Computed values

Within r²SCAN+rVV10, monoclinic C5H9Cl2N3 (P2_1/c) is found to have an electron band mass of 6.50 m_e.
Within r²SCAN+U, RaCoO3 (P63/mmc) is found to have an electron band mass of 27.00 m_e.